Simulation summary

| compound | symmetry | functional | magnetic moment per atom [μB/atom] |
|---|---|---|---|
| MnV3O6 | #1 | r2SCAN+U | 0.00 |
| Ni5GeAs | P4/mmm | r²SCAN | 0.00 |